Calculated properties

r²SCAN+rVV10 run on Bi2ZnZrO6 (space group P-3m1) finished: ρ_calc = 6.69 g/cm3, ΔE vs. competing phases = 240 meV/atom, cohesive energy = 4.89 eV per atom
HSE06 run on CaCd2ZnTe4 (space group R3m) finished: ρ_calc = 4.877 g/cm3, mean nearest-neighbour distance = 2.801 Å, a = 4.622 Å, cell length c = 46.42 Å, avg. NN distance at the Te site (4 neighbors) = 2.859 Å
r²SCAN+rVV10 run on amorphous Ge12Si9S79 (remark: a learned potential made the glass) finished: volumetric mass density = 2.188 g/cm3, tensile modulus = 9.723 GPa, CN_avg = 2.420, bond length (mean) = 2.153 Å, ΔE_form = -0.252 eV per atom
r²SCAN run on zavaritskite (BiOF) finished: ρ_calc = 9.30 g/cm3, ΔE vs. competing phases = -24 meV/atom, cohesive energy = 3.92 eV per atom [experiment: density 9 g/cm³ (zavaritskite, measured specific gravity)]
r²SCAN run on Sc4Hf3O12 (space group P-1) finished: ρ_calc = 6.83 g/cm3, ΔE vs. competing phases = 15 meV/atom, cohesive energy = 7.46 eV per atom
r²SCAN run on ScPt12B6 (space group Cmc2_1) finished: ρ_calc = 15.76 g/cm3, ΔE vs. competing phases = 84 meV/atom, cohesive energy = 6.12 eV per atom, total DOS at the Fermi energy = 0.29 per eV per atom
r²SCAN+rVV10 run on amorphous Sb43Ge22Te35 (remark: a learned potential made the glass) finished: density d = 5.83 g/cm3
r²SCAN+rVV10 run on B2AsP (space group R3m) finished: ρ_calc = 4.20 g/cm3, ΔE vs. competing phases = 25 meV/atom, cohesive energy = 5.09 eV per atom
r²SCAN+U+rVV10 run on AgFeO(SeO3) (space group P2_1) finished: ρ_calc = 5.17 g/cm3, ΔE vs. competing phases = 108 meV/atom
r²SCAN+rVV10 run on InSi2P (space group P21) finished: ρ_calc = 3.74 g/cm3, ΔE vs. competing phases = 99 meV/atom, cohesive energy = 4.03 eV per atom
r²SCAN+rVV10 run on a-Se0.6S0.29Ag0.11 (remark: a learned potential made the glass) finished: density d = 4.25 g/cm3
r²SCAN run on Zr2Co2Ni (space group Immm) finished: ρ_calc = 7.90 g/cm3